Simulation summary

the study of a defect in DD-RSH-CAM (with r2SCAN+rVV10's lattice and size correction) run on Ag2HgSiTe3Se (space group #8), Hg_Si defect finished: defect's acceptor level by DD-RSH-CAM, above the valence-band top = 0.13 eV, defect's deepest level by DD-RSH-CAM, from the nearer band edge = 0.45 eV
the study of a defect in DD-RSH-CAM (with r2SCAN+rVV10's lattice and size correction) run on orthorhombic ZnSiN2 (space group Pna21), N vacancy finished: defect's acceptor level by DD-RSH-CAM, above the valence-band top = 4.57 eV